Within r²SCAN, a neutral vacancy on the N sublattice (site 6 of 7) in monoclinic InGa7N7As in Pm (32-atom cell) is found to have a density of states N(E) averaged over approximately E_F ± 0.4 eV of 0.082 states/eV per atom. Within r²SCAN+rVV10, C12H18N8O2 in P-1 is found to have a formation energy per atom of -0.2 eV per atom. Heusler Co2TiAl was studied in PBEsol+DMFT at 600 K with a fixed double counting, paramagnetic, where its paramagnetic DMFT band gap equals 0.0 eV, its mass enhancement m*/m from DFT+DMFT equals 1.70, its DMFT Sommerfeld coefficient C_el/T per formula unit equals 19.5 mJ/(mol K²), its maximum root-mean-square z component of the instantaneous local moment in DMFT equals 1.58 Bohr magnetons and its maximum single-axis long-lived local moment of the paramagnetic phase from DMFT equals 0.40 Bohr magnetons. Within r²SCAN+rVV10, triclinic BaAu2GeSe3S in P1 is found to have a F_vib(50 K) of 24 meV per atom, a F_vib(100 K) of 16 meV per atom, a F_vib(200 K) of -12 meV per atom, a F_vib(298 K) of -51 meV per atom, a F_vib(600 K) of -213 meV per atom and a F_vib(1000 K) of -489 meV per atom. Within HSE, monoclinic Na3LiNiRuO6 in C2 is found to have a theoretical bandgap of 2.4 eV. rhombohedral sodium cerium tin sulfide (Na4Ce3SnS8) in R-3m was studied in r²SCAN, where its N(E_F) including spin-orbit coupling equals 0.95 per eV per atom. orthorhombic intermetallic ZrTaNb14 in Cmmm was studied in r²SCAN, where its Zr 4d projected DOS at the Fermi level (states/eV per Zr atom) equals 1.30, its Ta 5d projected DOS at the Fermi level (states/eV per Ta atom) equals 1.14 and its Nb 4d projected DOS at the Fermi level (states/eV per Nb atom) equals 1.21. orthorhombic BaCdSiS4 in Ama2 was studied in GGA-PBEsol, where its atomic volume equals 25 Å³ per atom. rhombohedral ZnMnSeS in R3m (at 300 K) was studied in r²SCAN, where its phononic part of the thermal conductivity for heat flow along the crystallographic a axis equals 14 W/(m·K), its b-direction phonon thermal conductivity k_ph equals 14 W/(m·K) and its lattice thermal conductivity along the c axis equals 13 W/(m·K). Within r²SCAN+rVV10, monoclinic lithium barium uranium sulfide (Li3Ba2US6) in C2/m is found to have an electron effective mass m* of 12.00 mₑ. Within r²SCAN, a (20-21)-oriented hexagonal intermetallic LaMgGa surface in P-62m is found to have a γ_surf of 1.1 J/m^2. Mg2Pd3Au3 in Pmmm was studied in r²SCAN, where its ω_p equals 5.35 eV, its √⟨v_F²⟩ equals 9.74 ×10⁵ m/s, its ρλ equals 17.4 ×10⁻¹⁶ Ω m², its minimum unscreened plasma frequency equals 4.81 eV, its ω_p,max equals 5.74 eV and its best-axis ρλ equals 15.2 ×10⁻¹⁶ Ω m². Within r²SCAN, hexagonal intermetallic LaCu3Ga2 in P6_3/mmc is found to have a ρ × λ (worst axis) of 16.1 ×10⁻¹⁶ Ω m². Within r²SCAN, monoclinic Hf3Zr3As3P2N in Cm is found to have a formation energy per atom of -1.4 eV per atom. Within r²SCAN, orthorhombic strontium germanide (SrGe5) in Imma is found to have an unscreened free-electron (Drude) plasma energy of 5.23 eV, a smallest eigenvalue of the unscreened plasma frequency tensor of 2.19 eV, a ħω of the lowest plasmon of 14.40 eV, a percentage of solar radiation absorbed by an opaque slab of 38 %, a daylight transmission at 10 nm thickness of 14 % and a width of the hyperbolic region of 0.42 eV. Within r²SCAN+rVV10, monoclinic yttrium chromium niobium oxide (YCrNbO7) in P2/c is found to have a theoretical direct band gap of 1.77 eV.